Computed values

- Ca<sub>5</sub>Te<sub>3</sub>O<sub>14</sub> (Cmce): r²SCAN electron effective mass for density of states calculations 0.52 m_e, N<sub>c</sub> at 300 K 9.5e+18 per cm³, spacing of the two lowest CBs 1.02 eV, hole eff. mass 3.5 m_e, hole DOS effective mass 5.5 m_e, valence-band effective DOS at 300 K 3.2e+20 per cm³
- MnAl (Pm-3m), niobium incorporated on the aluminum sublattice (Nb<sub>Al</sub>), 1 out of 16: r²SCAN lattice parameter along the a axis 3.045 Å, average of the 8 shortest interatomic distances from the doping site 2.671 Å, ΔV<sub>atom</sub>/V<sub>atom</sub> 1.380 %
- Ca<sub>2</sub>InSi<sub>2</sub> (Cmmm): r²SCAN D(E<sub>F</sub>) 0.35 per eV per atom
- Fe<sub>2</sub>CoNi<sub>4</sub>W (P4/mmm), 1:1 superlattice: PBEsol+DMFT maximum PM-phase persistent d-shell moment 2.154 Bohr magnetons, largest unscreened (instantaneous) d-shell local moment 2.533 Bohr magnetons
- K<sub>3</sub>Ce<sub>3</sub>HfS<sub>8</sub> (R-3m): r²SCAN+rVV10 absolute value of eQV_zz/h at the hafnium nucleus 201 MHz, highest pure quadrupole resonance frequency of hafnium 43.0 MHz
- Ti3TaN4 (Pm-3m): the Boltzmann equation for a metal (on r²SCAN's electron-phonon coupling, with PBEsol's spin-orbit correction) conduction-electron mean free path at 300 K calculated with r2SCAN plus any correction for spin-orbit interaction 2.4 nm, resistivity due to electron-phonon scattering at 300 K 23.84 μΩ·cm, line resistivity at 8 nm linewidth and 300 K (square cross-section, r2SCAN with any spin-orbit coupling correction) 28.1 μΩ·cm, r2SCAN Drude scattering time τ of electrons at 300 K, including any SOC correction 2.8 fs, resistivity anisotropy ρ<sub>max</sub>/ρ<sub>min</sub> (r2SCAN, with any spin-orbit correction) 1.00, minimum over directions of the phonon-limited resistivity ρ at 300 K (r2SCAN, with SOC correction if any) 23.84 μΩ·cm
- Sc2S3-type Lu<sub>2</sub>Se<sub>3</sub>: r²SCAN+rVV10 distance to the convex hull 0.0 meV/atom, E<sub>coh</sub> 5.55 eV atom⁻¹, theoretical density 7.35 g/cm3
- MgAl<sub>7</sub> (Fm-3m): r²SCAN (remark: metallic, and in good metals electrons carry most of the heat) ratio of bulk to shear moduli (K/G) 1.79, longitudinal sound velocity 7.40 km/s, transverse wave speed c<sub>T</sub> 4.19 km/s, Debye-averaged speed of sound 4.66 km/s, Debye temp. 544 K, glass limit of κ<sub>lat</sub> 1.3 W/m·K
- HfTi<sub>3</sub>In<sub>3</sub> (P6<sub>3</sub>/m): r²SCAN computed band gap 0.00 eV
- Zn<sub>3</sub>SeS<sub>2</sub> (Cc), interstitial sulfur (S<sub>i</sub>): HSE06 (+1/0) thermodynamic transition level above the valence band edge 0.54 eV, (+1/0) thermodynamic transition level below the conduction band edge 2.44 eV
- HoB2C2 (P4/mbm), electrons: r²SCAN + SOC (remark: The undoped crystal's own electrons and holes change the coefficient by 10 μV/K or more up to 10²⁰ per cm³ at 300 K, up to 10²¹ at 600 K and up to 10²¹ at 900 K, and the second set's often at heavier doping and lower temperature too. Those values hang on the overlap, and on giving electrons and holes the same relaxation time. r2SCAN can close a real gap. In the DFT code and without spin-orbit coupling, HSE06 gives these bands no gap) S (900 K, doping 1e+18 cm⁻³) -13 uV/K, S (900 K, doping 1e+19 cm⁻³) -13 uV/K, S (900 K, doping 1e+20 cm⁻³) -13 uV/K, S (900 K, doping 1e+21 cm⁻³) -12 uV/K
- SrY<sub>4</sub>Si<sub>3</sub>O<sub>13</sub> (P-6): HSE06 computed band gap 6.18 eV
- SrInO<sub>2</sub>(NO<sub>2</sub>) (P-1): r²SCAN energy above the convex hull of competing phases 86 meV/atom, E<sub>coh</sub> 4.56 eV atom⁻¹
- Cu2SnTe3 (Imm2): r²SCAN + SOC (remark: The undoped crystal's own electrons and holes change the coefficient by 10 μV/K or more up to 10²⁰ per cm³ at 300 K, up to 10²⁰ at 600 K and up to 10²¹ at 900 K, and the second set's often at heavier doping and lower temperature too. Those values, of which some even have their sign reversed, hang on the overlap, and on giving electrons and holes the same relaxation time. r2SCAN can close a real gap. HSE06 gives these bands no gap) intrinsic Seebeck coefficient at 300 K 0 uV/K, intrinsic Seebeck coefficient at 600 K -7 uV/K, intrinsic Seebeck coefficient at 900 K -15 uV/K
- RhSb3S8 (R-3m): r²SCAN+rVV10 C<sub>11</sub> 119 GPa, C<sub>12</sub> 43.3 GPa, C<sub>13</sub> 14.7 GPa, C<sub>33</sub> 37.2 GPa, C<sub>44</sub> 13.6 GPa, C<sub>14</sub> 3.9 GPa
- film of Li(110) (Im-3m) on Ti<sub>2</sub>InN(0001) (P6<sub>3</sub>/mmc), lattice match 3: r²SCAN+rVV10 work of interfacial separation 2.11 J/m^2, minimum atom–atom distance between film and substrate 2.77 Å, contact potential difference (CPD) -1.63 eV
- LaRhBi<sub>2</sub> (P4/nmm): r²SCAN+rVV10 ΔE<sub>f</sub> -0.73 eV atom⁻¹
- ScTiSbO<sub>6</sub> (P-31c), antisite titanium on the antimony sublattice (Ti<sub>Sb</sub>): HSE06 (remark: further charges may be stable) (+1/0) thermodynamic transition level above the valence band edge 0.25 eV, (+1/0) thermodynamic transition level below the conduction band edge 4.18 eV, (0/-1) thermodynamic transition level above the valence band edge 0.86 eV, (0/-1) thermodynamic transition level below the conduction band edge 3.58 eV
- NiCoTeO6 (P42nm): HSE06 computed band gap 0.75 eV
- Sr<sub>3</sub>Rh<sub>4</sub>As<sub>4</sub> (I-43m): r²SCAN Re ε<sub>r</sub> at 633 nm wavelength -1.3, imaginary dielectric function ε<sub>2</sub>(633 nm) 15
- Hf<sub>2</sub>ZrIrAg<sub>2</sub>Al<sub>3</sub> (Amm2), 193Ir Mössbauer spectroscopy: r²SCAN δ(Ir) relative to metallic Ir 1.39 mm/s
- Y2MgRhO6 (R3): r²SCAN shifted to the HSE06 gap ordinary refractive index at 589 nm 2.25, c-axis refractive index at 589 nm 1.79
- RuMo<sub>2</sub>Te<sub>4</sub> (P-1): r²SCAN+rVV10 energy spacing of the two uppermost valence bands 0.05 eV
- Ag<sub>2</sub>In<sub>2</sub>Te<sub>3</sub>S (C2), tellurium vacancy (V<sub>Te</sub>), 2a position with (x, y, z) = (0, 0.73, 0): DD-RSH-CAM (remark: further charges may be stable) (+2/0) thermodynamic transition level above the valence band edge 0.33 eV, (+2/0) thermodynamic transition level below the conduction band edge 1.00 eV, (0/-2) thermodynamic transition level above the valence band edge 1.29 eV, (0/-2) thermodynamic transition level below the conduction band edge 0.03 eV